Calculated properties

1. Y-Mg-Pt-Cu compound Y₃Mg₃PtCu₂ (space group P6̄2m, hexagonal): r2SCAN meta-GGA DOS(E_F) (with SOC) 0.95 per eV per atom, binding energy per atom relative to free atoms (SOC included) 3.81 eV/atom
2. AgAuSe₄ (silver gold selenide) (space group P2/c, monoclinic): r2SCAN meta-GGA bulk modulus B 37 GPa
3. SnIrS (tin iridium sulfide) (space group P2₁/c, monoclinic), 300 K: r2SCAN meta-GGA κ_lat 10 W/m-K, k_L (no isotope scattering) 10 W/m-K, lattice thermal conductivity κ_L for 100 nm grains 5.1 W/m-K, lattice thermal diffusivity 5.0 mm²/s, C_V 2.01 MJ/(m³ K), heat-capacity-weighted mean anharmonic linewidth relative to frequency (%) 0.57
4. Cs₂PuO₄ (cesium plutonium oxide) (space group I4/mmm, tetragonal): r2SCAN meta-GGA volume per atom 20 Å³ per atom
5. PbBiO₂F (space group P2₁/m, monoclinic), [001] axis strained uniaxially by +1.5%: DFT (PBEsol) volume per atom 18 Å³ per atom
6. Mg-Ag-Sn compound MgAg₂Sn (space group P4/mmm, tetragonal): r2SCAN meta-GGA volume per atom 19 Å³ per atom
7. CuTaO₃ (copper tantalum oxide) (space group R3̄, rhombohedral): r2SCAN with spin–orbit coupling (remark: The undoped crystal's own electrons and holes change the coefficient by 10 μV/K or more up to 10¹⁸ per cm³ at 900 K, and the second set's often at heavier doping and lower temperature too. Those values hang on the gap, and on giving electrons and holes the same relaxation time. r2SCAN usually makes a gap too narrow. HSE06 gives these bands a gap of 2.93 eV; The holes are so heavy that they may hop rather than move in bands, which the calculation assumes) intrinsic carrier concentration n_i at T = 900 K 1.8e+17 cm^-3
8. Na4BaAs2 (space group R-3m): DFT (PBEsol) reciprocal of the direction-averaged inverse hole effective mass 0.595 mₑ
9. Ni-Pt-In compound NiPtIn₄ (space group P4/mmm, tetragonal): r2SCAN meta-GGA interband ε_2 at 3 eV 15, interband ε_2 at 5 eV 5.9
10. Zr-Ni-Al compound ZrNi₂Al₅ (space group I4/mmm, tetragonal): SCAN near-Fermi-level density of states (DOS, window half-width ≈ 0.2 eV) 0.300 states/eV per atom
11. Rh3Zn2Si2 (space group R-3m): r2SCAN meta-GGA density of states at the Fermi energy 0.45 per eV per atom
12. Fe-Co compound FeCo (space group Fd3̄m, cubic): DFT (PBEsol) current-weighted MFP at room temperature 50 nm, conductivity spin polarization (σ_maj − σ_min)/(σ_maj + σ_min) 90 %
13. Ag₃OsBr₂F₆ (space group C2/m, monoclinic): HSE06 hybrid DFT calculated minimum direct band gap 2.00 eV
14. CeNiC2 (space group Amm2), double counting: fixed, bands: r2scan, kelvin: 600: r2SCAN+DMFT at 600 K with a fixed double counting and no 4f levels on trivalent Ce proportion of states on the magnetic ions at the poorer edge of the DMFT band gap, defined as 0 if the gap is absent or set by a broad band 0.00 %
15. SrTb₂S₄ (strontium terbium sulfide) (space group Pnma, orthorhombic): r2SCAN meta-GGA ⟨V_Bader⟩(Sr) 19.0 Å³, ⟨V_Bader⟩(Tb) 16.2 Å³, ⟨V_Bader⟩(S) 30.6 Å³
16. Sc-Zn-Al compound Sc₂Zn₄Al₃ (space group Cmce, orthorhombic): r2SCAN meta-GGA reflectance at 450 nm 55 %, reflectance at 550 nm 57 %, reflectance at 633 nm 60 %, reflectance at 650 nm 60 %